- AlBN2 [P-6m2, hexagonal]: r²SCAN+rVV10 (remark: doubtful: two programs disagree under rev-vdW-DF2) cell volume V (4 atoms) 48.87 Å³
- K2PdH4 [I4/mmm]: DFT (PBE) cell volume V (14 atoms) 264.5 Å³
- In4PAs3 [P3m1, trigonal]: BEEF-vdW cell volume V 234.9 Å³, number of formula units Z 1
- orthorhombic PtSi [Pnma]: revTPSS cell volume V 118.4 Å³, number of atoms in the cell 8